Computed values

Crystal & Symmetry & Theory & Result \\
\hline
Nb1 O8 Si2 Y1 & I-4m2 & PET-OMat-S (machine-learned potential) & cell volume (Z = 2) 273.5 Å³ \\
Ga1 Pt2 Zn1 & I4/mmm & r2SCAN & cell volume 115.2 Å³; number of formula units Z 2 \\
pyrite PtP2 & - & r2SCAN & cell volume (12 atoms) 188.0 Å³ \\
ferroelectric Sn2P2S6 & - & vdW-DF2 & volume of the unit cell (20 atoms) 531.0 Å³ \\
Ag2ZnGeS4 & I-42m & r2SCAN & unit cell volume 343.1 Å³; number of atoms in the cell 16 \\
La2FeReO8 & I-4 & r2SCAN+U & cell volume 330.5 Å³; number of formula units Z 2; volume per atom 13.77 Å³ \\
F1 O5 V4 & C2 & r2SCAN+U & unit cell volume (Z = 2) 208.8 Å³ \\
Ag2 Ba1 Ge1 S4 & I-42m & HSE06+D3 & conventional cell volume 360.6 Å³; number of formula units Z 2 \\
ZnTl2Se4 & I-42m & PET-MAD-S 1.6 (machine-learned potential) & unit cell volume 400.7 Å³; number of formula units Z 2 \\
Janus SnSSe & - & MACE-MPA-0+D3(BJ) (machine-learned potential) & unit cell volume (Z = 1) 71.98 Å³ \\
B2 Ba1 Eu2 O6 & C2 & r2SCAN & volume of the unit cell 343.2 Å³; number of atoms in the cell 22 \\
In2TeMoO8 & Cmmm & r2SCAN+D3(BJ)-ATM & volume of the conventional unit cell (Z = 2) 293.4 Å³ \\
LaAlSn & P-6m2 & SCAN & unit cell volume (Z = 1) 79.53 Å³; volume per atom 26.51 Å³ \\
Al2 As3 In2 Sb1 & Fmm2 & SevenNet-0 (machine-learned potential) & volume of the unit cell 896.5 Å³; number of formula units Z 4 \\
KBa2ReO6 & Fm-3m & HSE06 & unit-cell volume (40 atoms) 645.4 Å³ \\
TaNb3C2N2 & Pm & MACE-MPA-0 (machine-learned potential) & volume of the unit cell 90.65 Å³; number of atoms in the cell 8 \\
Al2 In1 N5 Sc2 & R3m & r2SCAN0 & volume of the unit cell (hexagonal axes) 306.8 Å³; number of atoms in the cell 30; volume per atom 10.23 Å³ \\
Zr2S3Se & Pm & rVV10 & unit cell volume 143.3 Å³; number of atoms in the cell 6 \\
delta-Ni2Al3 & - & MEAM (force field) & unit cell volume (5 atoms) 69.90 Å³ \\
In7 N8 Y1 & P3m1 & r2SCAN+rVV10 & volume of the conventional unit cell 252.3 Å³; number of formula units Z 1 \\
Mg1 O6 Sn5 & Pm & MACE-MPA-0+D3(BJ) (machine-learned potential) & volume of the conventional unit cell (Z = 1) 215.5 Å³; volume per atom 17.96 Å³ \\
Ge3 Ni2 Rh1 & Cmmm & r2SCAN & cell volume V 177.8 Å³; number of formula units Z 2 \\
double perovskite Ba2InUO6 & - & r2SCAN+U & unit cell volume (40 atoms) 634.0 Å³; volume per atom 15.85 Å³ \\
Bi4 K3 Mg4 Rb1 & I4mm & PBEsol & unit cell volume 805.9 Å³; number of atoms in the cell 24 \\